Simulation summary

At the r²SCAN with HSE06 band edges level, interstitial H in Ca3ZrSi2O9 in P21/c shows a (1+/1−) transition level above the valence band of 4.18 eV and a (1+/1−) transition level below the conduction band of 2.15 eV.